Computed values

A sulfur vacancy (V_{S}) in Na2S2O3 [No. 14] (Wyckoff 4e, x = 0.29, y = 0.1, z = 0.48) was studied in r2SCAN with HSE06 band edges, where its no-phonon line energy for hole trapping by the defect in charge state -1 equals 4.32 eV, its Franck–Condon shift for hole capture at charge -1 equals 2.15 eV, its average phonon energy for hole capture in charge state -1 equals 37 meV, its lower limit on the Huang–Rhys factor for hole capture by a center of charge -1 equals 57.6, its classical NMP hole-capture barrier (initial charge state -1) equals 0.54 eV and its photoluminescence peak energy for radiative recombination of a valence-band hole with the defect in charge state -1 equals 2.16 eV.
Sc4Co2RuSn [No. 166] was studied in r²SCAN, where its shear elastic modulus equals 56.3 GPa, its elastic modulus (E) equals 142 GPa, its Poisson's ratio equals 0.26, its mass density equals 6.03 g/cc, its bulk modulus equals 99.7 GPa and its elastic anisotropy index Aᵁ equals 0.21.